Simulation summary

HSE06 run on LuLaO3 (#74) (remark: doubtful: it includes the strain energy of another functional's geometry) finished: formation energy = -3.62 eV per atom
PET-OMat-S (machine-learned potential) run on In5Cu3Ni2 (#156) finished: formation energy = 0.15 eV per atom
r2SCAN with hybrid band edges run on 4H-SiC–AlBO3 interface (remark: a learned potential made the glass) finished: hole barrier = 3.56 eV
r2SCAN+rVV10 run on a-In–Ga–Sn–O (22.7 at.% In, 11.7 at.% Ga, 4.7 at.% Sn and 60.9 at.% O) (remark: a learned potential made the glass) finished: mean Born charge (Ga) = 2.98 e, mean Born charge (In) = 3.27 e, mean Born charge (O) = -2.09 e, mean Born charge (Sn) = 3.96 e
r²SCAN run on Au2FeZr5 (#55) finished: volume = 20.4 Å³ per atom
r2SCAN+U run on Ti13Ba2O22 (#4), neutral O monovacancy (v_O), site 2a at 0.38 0.16 0.63, O-rich finished: change of net moment = 0.0 μB
r²SCAN run on normal spinel SnMg2O4 (#227) finished: gap slope with pressure = 29.6 meV/GPa, theoretical gap slope with log volume = -4.67 eV, theoretical least direct gap slope with log volume = -4.67 eV, hydrostatic bulk modulus = 158 GPa
r2SCAN+rVV10 shifted to the HSE06 gap run on Y2SiCl2 (#164) finished: theoretical onset above band gap = 0.53 eV, onset of direct absorption at 10 per μm = 0.87 eV, efficiency of an ideal solar cell 0.5 μm thick by direct absorption = 3.1 %
r2SCAN+rVV10 run on Fm-3m TbTe(100) on Fm-3m MnO(100) (remark: this method failed a lab check: work of separation) finished: work of separation = 0.941 J/m²
r²SCAN run on Ag3SiF8 (#21) finished: formation energy = -2.12 eV per atom
r²SCAN run on SrLa2Cu2O6 (I4/mmm) finished: mean electron effective mass = 1.30 electron masses
r²SCAN run on In5CoSc (#123) finished: mean interband ε2 from 800 to 2500 nm = 29
r²SCAN run on 4H-SiC, complex formed by Si-site As and Si-site vanadium finished: binding energy (positive if they attract) (As_Si(+1) + V_Si(+1) → As_Si–V_Si(+2)) = -0.45 eV, binding energy (positive if they attract) (As_Si(+1) + V_Si(0) → As_Si–V_Si(+1)) = 0.05 eV, binding energy (positive if they attract) (As_Si(+1) + V_Si(-1) → As_Si–V_Si(0)) = 0.48 eV
r²SCAN run on Ga4Co3Sc2 (#69) finished: elastic constant (C44) = 70.8 GPa, elastic constant (C55) = 11.2 GPa, elastic constant (C66) = 63.1 GPa
r²SCAN run on Zn10Fe3 (#42) finished: magnetisation = 0.47 T, spin polarisation at Fermi level = -49 %
r²SCAN run on Ba2Ag3AuZn4 (P-4m2) finished: permittivity at 633 nm (ε1) = -9.8, permittivity at 633 nm (ε2) = 18